DFT results

| crystal | space group | functional | remark | purely electronic Pockels coefficient r13 [pm/V] | purely electronic Pockels coefficient r51 [pm/V] | purely electronic Pockels coefficient r33 [pm/V] | purely electronic Pockels coefficient r42 [pm/V] | purely electronic Pockels coefficient r23 [pm/V] |
|---|---|---|---|---|---|---|---|---|
| Bi2MoO6 | Pca21 | r2SCAN | signs depend on the cell's orientation | 0.63 | 0.67 | 0.97 | 0.67 | 0.62 |